| Formula | Space group | Method | ΔH$_f$ [eV per atom] |
|---|---|---|---|
| Ti$_2$Co$_2$IrPtAl$_2$ | P$\bar{4}$m2 | DFT (r2SCAN) | -0.9 |
| alpha-Cu2P2O7 | C2/c | DFT (r2SCAN) | -1.8 |